Simulation summary

ditantalum silicide (space group I4/mcm) was studied in HSE06, where its formation energy from the elements equals -0.67 eV per atom. Measurements on it find a formation enthalpy of -125.6 kJ/mol (tetragonal).
ZrNiAs (space group P-6m2) was studied in r2SCAN, where its average Zr Bader charge equals 1.68 e, its average Ni Bader charge equals -0.63 e and its average As Bader charge equals -1.05 e.
Within r2SCAN, Sr2BiPoO6 (space group P21/c) is found to have a magnitude of e²qQ/h at the Bi site of 42.4 MHz, a highest NQR transition frequency for Bi of 6.66 MHz, a principal EFG component Vzz at the Po site of -2.62 ×10²¹ V/m² and a ηQ(Po) of 1.
Within r2SCAN+rVV10, NbBr2Cl2 (space group Immm) is found to have an average Bader volume per Nb atom of 12.6 Å³, an average Bader volume per Br atom of 31.4 Å³ and an average Bader volume per Cl atom of 28.9 Å³.